DFT results

Fe2Tc4GeSb (R-3m)
functional: DFT-r2SCAN
conventional cell volume (hexagonal axes, 24 atoms): 340.8 Å³

Re2V2TaHf (Imm2)
functional: DFT-r2SCAN
conventional cell volume (Z = 2): 192.5 Å³
volume per atom: 16.04 Å³